Within r2SCAN+rVV10, Co₂CrTe₄ (space group P4̄2m) (remark: not the ground state) is found to have a total spin moment per formula unit of 5.56 μB. Within r2SCAN meta-GGA, Mn₃BN (space group Cmcm) is found to have a total spin moment per formula unit of 0.00 μB. Within r2SCAN+D4, LaBiO2I2 (space group P4mm) is found to have a total spin moment per formula unit of 0.00 μB. Within DFT-LDA, Co₃Mn₂S₂ (space group R3̄m) (remark: another spin order may be lower) is found to have a total spin moment per formula unit of 7.26 μB. FeSbO4 (space group C2) was studied in LC-ωPBE, where its total spin moment per formula unit equals 0.00 μB. Within r2SCAN+U, BeCoRhO₄ (space group Pnma) is found to have a total spin moment per formula unit of 2.00 μB. Li₃NbSe₄ (space group P4̄3m) was studied in HSE06 hybrid DFT, where its total spin moment per formula unit equals 0.00 μB. SmPdH₃ (space group Cmcm) was studied in HSE06+D3 (remark: 4f moments left out), where its total spin moment per formula unit equals 0.00 μB. Within HSE06 hybrid DFT, K3Co2BiO6 (space group C2/m) (remark: not the ground state) is found to have a total spin moment per formula unit of 6.0 μB. Gd2SnS5 (space group Pbam) was studied in r2SCAN+rVV10, where its total spin moment per formula unit equals 0.00 μB. Within r2SCAN+rVV10, Sr4As2O (space group I4/mmm) is found to have a total spin moment per formula unit of 0.00 μB. CdGe7P2 (space group I-4m2) was studied in r2SCANh, where its total spin moment per formula unit equals 0.00 μB. Y₄N₃ (space group Pm3̄m) was studied in r2SCAN meta-GGA, where its total spin moment per formula unit equals 0.00 μB. FeSi-type rhenium monosilicide was studied in r2SCAN meta-GGA, where its total spin moment per formula unit equals 0.00 μB. HfV3O8 (space group Immm) was studied in r2SCAN meta-GGA (remark: another spin order may be lower), where its total spin moment per formula unit equals 3.0 μB. GdIn₁₃TeSe₂₀ (space group P1) was studied in r2SCAN+rVV10 (remark: the magnetic order is undecided), where its total spin moment per formula unit equals 7.0 μB.